DFT results

Formula & Space group & Theory & Result \\
\hline
hexagonal GeIr$_6$SiTa & P-6, no. 174 & DFT-PBEsol & unit cell volume 128.1 Å³; number of formula units Z 1; volume per atom 14.23 Å³ \\
monoclinic Ca$_2$MnO$_6$Po & P2$_1$/m, no. 11 & r2SCAN+U & volume of the unit cell (20 atoms) 252.8 Å³ \\
rhombohedral P$_2$O$_3$ (phosphorus trioxide) & R3m, no. 160 & HSE06+D3 & cell volume (hexagonal axes) 257.2 Å³; number of formula units Z 3; volume per atom 17.15 Å³ \\
rock-salt YbSe & Fm-3m & AM05 & unit cell volume (Z = 4) 188.9 Å³; volume per atom 23.61 Å³ \\